| Compound | Space group | Functional | Result |
|---|---|---|---|
| rhombohedral Br$_6$Cs$_2$InLi | R$\bar{3}$m | r²SCAN+rVV10 shifted to the HSE06 gap | refractive index extrapolated to infinite wavelength 1.85; high-frequency relative permittivity 3.42; index of refraction at 589 nm 1.90; optical birefringence (λ → ∞) 0.001; birefringence at a wavelength of 589 nm 0.001; ν$_d$ 25 |
| triclinic C$_{10}$H$_8$FNO$_4$ | P$\bar{1}$ | r²SCAN+rVV10 shifted to the HSE06 gap | refractive index extrapolated to infinite wavelength 1.96; high-frequency relative permittivity 3.84; index of refraction at 589 nm 2.32; optical birefringence (λ → ∞) 0.921; birefringence at a wavelength of 589 nm 1.670; E$_{onset}$ (direct absorption, α = 1/μm) 2.48 eV |
| monoclinic Ga$_2$O$_8$Si$_2$Sr | P2$_1$/c | r²SCAN shifted to the HSE06 gap | refractive index extrapolated to infinite wavelength 1.61; high-frequency relative permittivity 2.59; index of refraction at 589 nm 1.62; optical birefringence (λ → ∞) 0.009; birefringence at a wavelength of 589 nm 0.010; ν$_d$ 66 |
| Cs2LiAlSb2 | Ibam | r²SCAN+rVV10 shifted to the HSE06 gap | refractive index extrapolated to infinite wavelength 2.73; high-frequency relative permittivity 7.45; index of refraction at 589 nm 3.36; optical birefringence (λ → ∞) 0.217; birefringence at a wavelength of 589 nm 0.517; E$_{onset}$ (direct absorption, α = 1/μm) 1.99 eV |
| triclinic Mg$_5$Al(OH)$_{13}$·4H$_2$O | P1 | r²SCAN+rVV10 shifted to the HSE06 gap | refractive index extrapolated to infinite wavelength 1.49; high-frequency relative permittivity 2.23; index of refraction at 589 nm 1.50; optical birefringence (λ → ∞) 0.032; birefringence at a wavelength of 589 nm 0.032; ν$_d$ 73 |
| monoclinic BaK$_2$S$_4$Sn$_2$ | C2/m | r²SCAN+rVV10 shifted to the HSE06 gap | refractive index extrapolated to infinite wavelength 2.60; high-frequency relative permittivity 6.74; index of refraction at 589 nm 3.36; optical birefringence (λ → ∞) 0.556; birefringence at a wavelength of 589 nm 2.491; E$_{onset}$ (direct absorption, α = 1/μm) 1.44 eV |
| monoclinic At$_2$Cs$_5$H$_3$ | C2/m | r²SCAN+rVV10 shifted to the HSE06 gap | refractive index extrapolated to infinite wavelength 1.73; high-frequency relative permittivity 3.00; index of refraction at 589 nm 1.78; optical birefringence (λ → ∞) 0.010; birefringence at a wavelength of 589 nm 0.012; ν$_d$ 20 |
| CsCeAgS3 | Cmcm | r²SCAN+rVV10 shifted to the HSE06 gap | refractive index extrapolated to infinite wavelength 2.45; high-frequency relative permittivity 6.00; index of refraction at 589 nm 3.01; optical birefringence (λ → ∞) 0.340; birefringence at a wavelength of 589 nm 0.953; E$_{onset}$ (direct absorption, α = 1/μm) 2.07 eV |
| monoclinic Ba$_3$Bi$_2$S$_7$ | C2/m | r²SCAN+rVV10 shifted to the HSE06 gap | refractive index extrapolated to infinite wavelength 2.48; high-frequency relative permittivity 6.13; index of refraction at 589 nm 2.68; optical birefringence (λ → ∞) 0.038; birefringence at a wavelength of 589 nm 0.034; E$_{onset}$ (direct absorption, α = 1/μm) 2.56 eV |
| tetragonal OPoRa$_2$ | P4/nmm | r²SCAN+rVV10 shifted to the HSE06 gap | refractive index extrapolated to infinite wavelength 2.32; high-frequency relative permittivity 5.37; index of refraction at 589 nm 2.51; optical birefringence (λ → ∞) 0.070; birefringence at a wavelength of 589 nm 0.123; E$_{onset}$ (direct absorption, α = 1/μm) 2.61 eV |
| tetragonal BiCrGeO$_6$ | P4$_2$nm | r²SCAN+U shifted to the HSE06 gap | refractive index extrapolated to infinite wavelength 2.26; high-frequency relative permittivity 5.09; index of refraction at 589 nm 2.39; optical birefringence (λ → ∞) 0.147; birefringence at a wavelength of 589 nm 0.137; E$_{onset}$ (direct absorption, α = 1/μm) 2.73 eV |
| orthorhombic CCuFKO$_3$ | Pmc2$_1$ | r²SCAN shifted to the HSE06 gap | refractive index extrapolated to infinite wavelength 1.68; high-frequency relative permittivity 2.82; index of refraction at 589 nm 1.72; optical birefringence (λ → ∞) 0.107; birefringence at a wavelength of 589 nm 0.127; ν$_d$ 19 |
| rhombohedral ordered K$_{0.5}$Na$_{0.5}$I | R$\bar{3}$m | r²SCAN+rVV10 shifted to the HSE06 gap | refractive index extrapolated to infinite wavelength 1.79; high-frequency relative permittivity 3.19; index of refraction at 589 nm 1.83; optical birefringence (λ → ∞) 0.003; birefringence at a wavelength of 589 nm 0.004; ν$_d$ 26 |
| CeAgH2Br8 | P-1 | r²SCAN+rVV10 shifted to the HSE06 gap | refractive index extrapolated to infinite wavelength 2.49; high-frequency relative permittivity 6.22; index of refraction at 589 nm 2.13; optical birefringence (λ → ∞) 0.992; birefringence at a wavelength of 589 nm 0.453; E$_{onset}$ (direct absorption, α = 1/μm) 1.16 eV |
| tetragonal FeMg$_{30}$O$_{32}$Sn | P4/mmm | r²SCAN+U shifted to the HSE06 gap | refractive index extrapolated to infinite wavelength 1.80; high-frequency relative permittivity 3.24; index of refraction at 589 nm 1.85; optical birefringence (λ → ∞) 0.035; birefringence at a wavelength of 589 nm 0.058; ν$_d$ 18 |
| hexagonal B$_4$Na$_3$O$_{12}$Y$_3$ | P6$_3$mc | r²SCAN shifted to the HSE06 gap | refractive index extrapolated to infinite wavelength 1.61; high-frequency relative permittivity 2.60; index of refraction at 589 nm 1.63; optical birefringence (λ → ∞) 0.015; birefringence at a wavelength of 589 nm 0.016; ν$_d$ 56 |